## AuNO2F6 [P2/m, no. 10]
HSE06+D3(BJ) results
volume of the conventional unit cell: 138.4 Å³
number of formula units Z: 1

## NaFeMnO4 [Imma, no. 74]
PET-OMat-S (machine-learned potential) results
volume of the conventional unit cell: 324.8 Å³
number of atoms in the cell: 28

## B2 LiAg
PBE+D3(BJ) results
volume of the conventional unit cell: 29.24 Å³
number of formula units Z: 1

## B2 CoAl [Pm-3m]
r²SCAN+D3 results
volume of the conventional unit cell (Z = 1): 22.38 Å³

## Pt2AgAu [P2/m, no. 10]
HSE results
volume of the conventional unit cell: 64.49 Å³
number of atoms in the cell: 4

## Mg3PdGe4O12 [P1, no. 1]
r²SCAN results
volume of the conventional unit cell: 202.4 Å³
number of formula units Z: 1

## Ti3Si5C8 [P3m1]
HSE results
volume of the conventional unit cell (16 atoms): 180.1 Å³

## orthorhombic Er5Si4
r²SCAN results
volume of the conventional unit cell: 802.4 Å³
number of atoms in the cell: 36